First-principles data

## Sc3CuIn3Si2 (P-62m)
AM05 results
conventional cell volume (Z = 1): 168.2 Å³

## AgCuHgSiSe4 (I-4)
optPBE-vdW results
conventional cell volume: 405.6 Å³
number of atoms in the cell: 16
volume per atom: 25.35 Å³